Formula	Space group	Theory	Maximum ρλ over the transport axes [×10⁻¹⁶ Ω m²]
La2Au4ZnAl3	P-4m2	r2SCAN	38.0
tetragonal La₂MgAlN	P4/mmm, #123	r2SCAN	46.0